Calculated properties

Task: estimate the DFT (r2SCAN) result for ordered InAs₀.₄Sb₀.₆ in R3m, rhombohedral.
Answer: softest optical mode frequency at q = 0 (negative if unstable) 27.05 1/cm, average κL at room temperature 10.88 W/m-K, lattice contribution to the thermal conductivity normal to the c axis at room temperature 11.58 W/m-K and Tr(κL)/3 at room temperature with zero isotopic mass variance 10.92 W/m-K

Q: What does DFT (r2SCAN) give for Ga₈Pt₃Ca₃ in Immm, orthorhombic?
A: The unscreened Drude plasma frequency ħω_p is 4.11 eV, the smallest principal Drude plasma energy ħω_p is 3.46 eV, the position of the lowest plasmon resonance is 13.90 eV, the percentage of solar radiation absorbed by an opaque slab is 41 %, the luminous transmittance of a 10 nm thick film is 20 % and the width of the hyperbolic region is 0.00 eV.

Task: estimate the r2SCAN+rVV10 result for AuRb₄H₂F in P2/m, monoclinic.
Answer: hull distance 86 meV atom⁻¹, atomisation energy per atom 2.43 eV per atom, ρ_calc 4.07 g/cm³ and formation energy with SOC -0.831 eV per atom

Q: What does DFT (r2SCAN) give for AlAgP₂S₆ in Fdd2, orthorhombic?
A: The hull distance is 0.0 meV atom⁻¹, the atomisation energy per atom is 3.63 eV per atom and the ρ_calc is 2.89 g/cm³.

Task: estimate the DFT-PBEsol result for In₂SrO₄ in Fd3̄m, cubic.
Answer: softest optical mode frequency at q = 0 (negative if unstable) 93.93 1/cm, average κL at room temperature 9.611 W/m-K and Tr(κL)/3 at room temperature with zero isotopic mass variance 9.622 W/m-K

Q: What does DFT (r2SCAN) give for Cu₂BaAs₂ in P4/nmm, tetragonal?
A: The Im ε_inter at ħω = 0.5 eV is 47, the Im ε_inter at ħω = 0.75 eV is 28, the Im ε_inter at ħω = 1 eV is 9.4, the Im ε_inter at ħω = 1.25 eV is 6.3, the Im ε_inter at ħω = 1.5 eV is 5.4 and the Im ε_inter at ħω = 2 eV is 3.8.

Q: What does r2SCAN+rVV10 shifted to the HSE06 gap give for C6H11Cl3O2 in P21?
A: The zero-frequency electronic refractive index is 1.64, the optical permittivity ε_opt is 2.69, the refractive index at 589 nm is 1.65, the long-wavelength birefringence is 0.034, the Δn at 589 nm is 0.035 and the Abbe value is 63.

Q: What does DFT (r2SCAN) give for Rh₃Se₂ in C2/c, monoclinic?
A: The average partial charge on rhodium by Bader partitioning is 0.08 e and the average partial charge on selenium by Bader partitioning is -0.12 e.

Task: estimate the r2SCAN shifted to the HSE06 gap result for alpha-PbO2-type MgF₂.
Answer: RI at 589 nm (along a) 1.38, refractive index nb at 589 nm 1.38 and nc(589 nm) 1.39
When MgF2 (P42/mnm) is measured, the refractive index is 1.38 (at 590 nm, in the basal plane) and the refractive index is 1.33 (single crystal, at 6000 nm, along c).

Q: What does HISS give for MnRb₂CsO₄ in I4̄, tetragonal (fixed CsRb₂ReO₄ cell)?
A: The net magnetization is 0.25 μ_B/atom.

Q: What does optB86b-vdW give for Bi₂SnIn₂ in C2/m, monoclinic (+1% biaxial strain parallel to (100), zero out-of-plane strain) (remark: doubtful)?
A: The N(E) within ~0.2 eV of EF is 0.441 states/eV per atom.

Task: estimate the PBEsol with spin–orbit coupling result for Hf₃Te₂ in I4/mmm, tetragonal.
Answer: ρa(300 K) 49 μΩ-cm and c-axis resistivity at room temperature 170 μΩ-cm

Q: What does DFT-PBEsol give for Sr2ZrTiO6 in C2/m?
A: The arithmetic mean of the Voigt and Reuss shear moduli is 65.05 GPa, the VRH-averaged elastic modulus E is 173.1 GPa, the Hill-averaged Poisson ratio is 0.330, the polycrystalline longitudinal elastic wave velocity vl is 6.924 km/s and the isotropic aggregate VS is 3.485 km/s.

Task: estimate the hybrid DFT (HSE06) result for AgAl3P2Te2 in P-4m2.
Answer: calculated bandgap 1.24 eV

Q: What does DFT (r2SCAN) give for a random solid solution of CuGa₀.₆₂₅B₀.₃₇₅S₂ in I4̄2d, tetragonal?
A: The V/N is 16.8 Å³/atom.

Task: estimate the r2SCAN+D3(BJ) result for SnZrMg₄O₈ in P2/m, monoclinic.
Answer: formation energy per atom -2.87 eV per atom

Task: estimate the hybrid DFT (HSE06) result for Mg₂Ge₅ZnO₈ in P4mm, tetragonal.
Answer: calculated bandgap 1.30 eV

Q: What does DFT (r2SCAN) give for Zr2Nb2Ru in I4/mmm (remark: metallic, and in good metals electrons carry most of the heat)?
A: The ratio of bulk to shear moduli (K/G) is 2.75, the speed of sound (longitudinal) is 5.22 km/s, the S-wave velocity VS is 2.58 km/s, the average sound speed v_avg is 2.90 km/s, the Debye temperature (ΘD) is 326 K and the κph,min is 0.82 W/m-K.

Task: estimate the DFT (r2SCAN) result for SrPt6Al12 in R-3m.
Answer: calculated bandgap 0.00 eV

Q: What does DFT (r2SCAN) give for Zr2MnGa in P4/mmm?
A: The maximum sphere-projected spin moment is 3.73 μB.

Task: estimate the r2SCAN+rVV10 result for ZrCu₂RbCsSe₄ in P2, monoclinic.
Answer: Vzz at the Cs nucleus -4.13 ×10²¹ V/m², EFG asymmetry (Cs) 0.01, magnitude of CQ(Cs) 0.343 MHz, Cs NQR frequency ν_NQR (highest line) 0.073 MHz, Vzz at the Rb nucleus -2.11 ×10²¹ V/m² and EFG asymmetry (Rb) 0.07

Task: estimate the DFT (r2SCAN) result for Ca3TeO6 in P21/c.
Answer: shear modulus 69 GPa and Young's modulus E 175 GPa

Task: estimate the DFT (r2SCAN) result for Au₂YLa in P4/mmm, tetragonal.
Answer: width of the hyperbolic region 0.00 eV and average interband dielectric loss factor ε″ over the 800–2500 nm band 27

Q: What does DFT (r2SCAN) give for SnAuMg in F4̄3m, cubic (fixed MgCuSn cell)?
A: The ρ(300 K) is 5.1 μΩ-cm.

Task: estimate the hybrid DFT (HSE06) result for NiSr₂F₇ in P2₁/c, monoclinic.
Answer: maximum absolute local magnetic moment on Ni (atomic-sphere integration) 0.85 μB

Task: estimate the DFT (r2SCAN) result for In₂BaO₄ in P2₁/c, monoclinic.
Answer: ratio of bulk to shear moduli (K/G) 2.65, speed of sound (longitudinal) 5.22 km/s, S-wave velocity VS 2.61 km/s, average sound speed v_avg 2.93 km/s, Debye temperature (ΘD) 356 K and κph,min 0.96 W/m-K

Q: What does r2SCAN with HSE06 band edges give for Va_Al in titanite-type AlCaSiO₄F (remark: further charges may be stable)?
A: The (+/0) CTL above the VBM is 0.83 eV, the (+/0) CTL below the CBM is 6.44 eV, the (2-/3-) CTL above the VBM is 3.27 eV and the (2-/3-) CTL below the CBM is 4.00 eV.

Q: What does r2SCAN+rVV10 give for PdTl₂Cl₄ in P4/mmm, tetragonal?
A: The specific heat at constant volume at 298 K is 0.253 J g⁻¹ K⁻¹.

Q: What does DFT (r2SCAN) give for Sc₄ZnSe₃ in Cmmm, orthorhombic?
A: The formation energy per atom is -1.43 eV per atom.

Task: estimate the r2SCAN with spin–orbit coupling result for GeSbTe₃ in R3̄, rhombohedral (remark: The undoped crystal's own electrons and holes change the coefficient by 10 μV/K or more up to 10¹⁸ per cm³ at 300 K, up to 10¹⁹ at 600 K and up to 10²⁰ at 900 K, and the second set's often at heavier doping and lower temperature too. Those values, of which some even have their sign reversed, hang on the gap, and on giving electrons and holes the same relaxation time. r2SCAN usually makes a gap too narrow. HSE06 gives these bands a gap of 0.34 eV).
Answer: undoped Seebeck coefficient at room temperature in the density-of-states scattering model -363 μV K⁻¹, undoped Seebeck coefficient at 600 K in the density-of-states scattering model -186 μV K⁻¹ and undoped Seebeck coefficient at 900 K in the density-of-states scattering model -133 μV K⁻¹

Q: What does DFT (r2SCAN) give for ordered Ta₀.₅Nb₀.₅W in F4̄3m, cubic?
A: The plasma energy ħω_p is 7.89 eV, the RMS Fermi velocity is 7.31 ×10⁵ m/s and the electrical resistivity times electron MFP is 6.50 ×10⁻¹⁶ Ω m².

Q: What does hybrid DFT (HSE06) give for Al₂Ni₃Ca in P6/mmm, hexagonal (at 8 GPa)?
A: The calculated bandgap is 0.00 eV.